Calculated properties

Within r²SCAN, a neutral O vacancy (6-fold site) in a sheet of H2Cd2O3 (28-atom cell) is found to have a separation of the outermost nuclei along the surface normal of 6.845 angstrom, a mean radial displacement of the defect's first coordination shell (positive outward) of -0.031 angstrom and a maximum host-atom displacement of 0.059 angstrom.